DFT results

With r2SCAN, we obtain for Nb3Ag (space group Cmmm) an interband ε2 (0.5 eV) of 85, an interband ε2 (0.75 eV) of 67, an interband ε2 (1 eV) of 54, an interband ε2 (1.25 eV) of 49, an interband ε2 (1.5 eV) of 38 and an interband ε2 (2 eV) of 27.
With HSE06, we obtain for Mn_Ga-Mg_Ga in GaN (remark: shallow levels aren't counted) a highest stable charge of 1 e and a lowest stable charge of -2 e.
With r²SCAN+U, we obtain for Ba2GdMoO6 (space group C2/m) a bulk modulus of 140 GPa.
Calculations on LaPtAs (space group P63/mmc) with HSE06 yield a computed band gap of 0.00 eV.
Calculations on Sc4Sb4SeS11 (space group P1) with r²SCANh yield a computed band gap of 2.09 eV.
Calculations on the Sc_i defect in pyrochlore-type Sc2Si2O7 with r²SCAN with HSE06 band edges (remark: further charges may be stable) yield an emission width at 300 K (hole capture at charge +2) of 0.59 eV.
With r²SCAN+rVV10, we obtain for amorphous Hf0.75Sc0.2Si0.05O0.76N0.76 (remark: a learned potential made the glass) a harmonic heat capacity (500 K) of 0.333 J/(g K) and a harmonic heat capacity (600 K) of 0.345 J/(g K).
Calculations on ScAgZn2 (space group Fm-3m) with HSE03 yield a computed band gap of 0.00 eV.